- La2NSeF (C2/m): PET-MAD-S 1.6 (machine-learned potential) unit cell volume 443.7 Å³, number of atoms in the cell 20
- CuInS2 (Pna21): r2SCAN conventional cell volume (16 atoms) 339.5 Å³